Computed values

Task: estimate the r2SCAN result for orthorhombic gold(III) oxide (Fdd2) (at T = 300 K).
Answer: frequency below which phonons contribute 50% of κL 60 cm-1 and frequency below which phonons contribute 90% of κL 130 cm-1

Q: What does r2SCAN give for Ba3Ga2N4 (Pnna) (at 600 K)?
A: The frequency below which phonons contribute 50% of κL is 55 cm-1 and the frequency below which phonons contribute 90% of κL is 259 cm-1.